Simulation summary

formula; space group; theory; result
NaLuTi2O6; Amm2; GGA-PBE; "volume of the unit cell 237.1 Å³; number of formula units Z 2; volume per atom 11.86 Å³"
Ga4NP2As; #8; r²SCAN; "volume of the unit cell 292.4 Å³; number of atoms in the cell 16; volume per atom 18.27 Å³"
SrZn2Si2; #139; r²SCAN; volume of the unit cell (10 atoms) 190.1 Å³
Bi2O2Te (bismuth oxytelluride); #139; TM; "volume of the unit cell 199.7 Å³; number of formula units Z 2"
Ba2NiAg3Si2; P3m1; r²SCAN; "volume of the unit cell 190.9 Å³; number of atoms in the cell 8"
Cd2Hg2S3Te; #47; SevenNet-l3i5 (machine-learned potential); "volume of the unit cell 187.2 Å³; number of atoms in the cell 8"
CdI2-type MgI2; P-3m1; PET-MAD (a learned potential that was trained on r2SCAN), at its own relaxed structure and not DFT's; volume of the unit cell (3 atoms) 106.9 Å³
Zr2AuZn16; #160; r²SCAN; "volume of the unit cell (hexagonal axes) 846.4 Å³; number of atoms in the cell 57; volume per atom 14.85 Å³"
Na2TaNbO6; #146; MACE-MPA-0 (machine-learned potential); "volume of the unit cell (hexagonal axes) 372.2 Å³; number of formula units Z 3"
BaRa2Al3Si3H3; #146; rMS-RPBEl; volume of the unit cell (hexagonal axes, 36 atoms) 802.5 Å³
Al3Ga2PAs4; #44; HSE; "volume of the unit cell 448.4 Å³; number of formula units Z 2"
MgZnO2; R-3m; rigid-ion Morse (force field); "volume of the unit cell (hexagonal axes, 12 atoms) 111.4 Å³; volume per atom 9.285 Å³"
BaCaAu2P2; #164; GGA-PBEsol; "volume of the unit cell 134.2 Å³; number of formula units Z 1; volume per atom 22.37 Å³"
KSbTe2; #15; r2SCAN+rVV10; "volume of the unit cell 622.1 Å³; number of atoms in the cell 16; volume per atom 38.88 Å³"
CaMnO2Br; #12; r2SCAN+U; "volume of the unit cell 345.8 Å³; number of atoms in the cell 20; volume per atom 17.29 Å³"
Nb2Re2S7Te; Pm; r2SCAN+D3(BJ); volume of the unit cell (12 atoms) 230.9 Å³